DFT results

Q: What does PBEsol give for VTlF3 (#221)?
A: The unit cell volume (5 atoms) is 71.12 Å³.

Task: estimate the PET-OMAD-S+D3(BJ) (machine-learned potential) result for K2MgTe2 (#72).
Answer: unit cell volume (Z = 4) 685.5 Å³